Calculations on La6Rh2PtN [R3, rhombohedral] with r2SCAN yield an electrons per atom (filled shells, Pt 5d) of 8.9, a band centre from the Fermi level (filled shells, Pt 5d) of -3.74 eV, an electrons per atom (filled shells, N 2p) of 4.0 and a band centre from the Fermi level (filled shells, N 2p) of -2.91 eV. With r2SCAN, we obtain for WMoNiP3 [C2/m, monoclinic] an electrons per atom (filled shells, P 3p) of 3.5 and a band centre from the Fermi level (filled shells, P 3p) of -4.72 eV. With r²SCAN+rVV10, we obtain for Na2Pb3UTe6 [C2/m, monoclinic] an electrons per atom (filled shells, Te 5s) of 1.7, a band centre from the valence band top (filled shells, Te 5s) of -10.65 eV, an electrons per atom (filled shells, Te 5p) of 4.5 and a band centre from the valence band top (filled shells, Te 5p) of -2.03 eV. With r2SCAN, we obtain for Ba2AuAl2 [C2/c, monoclinic] an electrons per atom (filled shells, Ba 5p) of 6.0, a band centre from the Fermi level (filled shells, Ba 5p) of -14.22 eV, an electrons per atom (filled shells, Au 5d) of 9.7, a band centre from the Fermi level (filled shells, Au 5d) of -5.03 eV, an electrons per atom (filled shells, Al 3p) of 2.8 and a band centre from the Fermi level (filled shells, Al 3p) of -2.12 eV. Calculations on Cd(SH)Cl [Pmn21, orthorhombic] with r2SCAN yield an electrons per atom (filled shells, Cd 4d) of 10, a band centre from the valence band top (filled shells, Cd 4d) of -7.49 eV, an electrons per atom (filled shells, H 1s) of 0.5, a band centre from the valence band top (filled shells, H 1s) of -4.69 eV, an electrons per atom (filled shells, S 3p) of 4.9 and a band centre from the valence band top (filled shells, S 3p) of -2.46 eV. With r2SCAN, we obtain for BaMgRhIn3 [Pmma, orthorhombic] an electrons per atom (filled shells, In 5p) of 2.4 and a band centre from the Fermi level (filled shells, In 5p) of -2.35 eV. With r²SCAN+U, we obtain for LiGaV4O8 [I-4, tetragonal] an electrons per atom (filled shells, O 2p) of 5.0 and a band centre from the valence band top (filled shells, O 2p) of -4.53 eV. Calculations on Ti4MnIn3 [P4/mmm, tetragonal] with r2SCAN yield an electrons per atom (filled shells, In 5p) of 2.5 and a band centre from the Fermi level (filled shells, In 5p) of -3.11 eV.